Rh5B4 (P63/mmc, #194); r2SCAN meta-GGA (remark: metallic, and in good metals electrons carry most of the heat); B/G ratio 2.93; longitudinal speed of sound 6.40 km s⁻¹; transverse acoustic velocity 3.10 km s⁻¹; average acoustic velocity 3.48 km s⁻¹; TD 470 K; minimum phonon thermal conductivity 1.4 W m-1 K-1